Computed values

Q: What does HSE06 with spin-orbit coupling give for PbZrTe (space group P4/nmm)?
A: The band gap by HSE06 with spin-orbit coupling is 0.00 eV.

Q: What does HSE06 with spin-orbit coupling give for SnHgI2 (space group P-3m1, no. 164)?
A: The band gap by HSE06 with spin-orbit coupling is 0.13 eV, the inversion energy by HSE06 (negative if inverted) is 0.13 eV and the topological band gap by HSE06 is 0.00 eV.

Q: What does HSE06 with spin-orbit coupling give for PbBaK2 (space group Pmmn, no. 59)?
A: The band gap by HSE06 with spin-orbit coupling is 0.00 eV, the inversion energy by HSE06 (negative if inverted) is 0.01 eV and the topological band gap by HSE06 is 0.00 eV.

Task: estimate the HSE06 with spin-orbit coupling result for CdPo (space group F-43m, no. 216).
Answer: band gap by HSE06 with spin-orbit coupling 0.00 eV and inversion energy by HSE06 (negative if inverted) -0.75 eV

Q: What does HSE06 with spin-orbit coupling give for TlBiTe2 (space group R-3m)?
A: The band gap by HSE06 with spin-orbit coupling is 0.06 eV, the inversion energy by HSE06 (negative if inverted) is -0.29 eV and the topological band gap by HSE06 is 0.06 eV.

Task: estimate the HSE06 with spin-orbit coupling result for TlLi2Sb (space group Fm-3m, no. 225).
Answer: band gap by HSE06 with spin-orbit coupling 0.20 eV, inversion energy by HSE06 (negative if inverted) -0.20 eV and topological band gap by HSE06 0.20 eV